## PbHgZn2Te4 (Cm)
DFT-PBE results
volume of the unit cell (16 atoms): 544.4 Å³
volume per atom: 34.03 Å³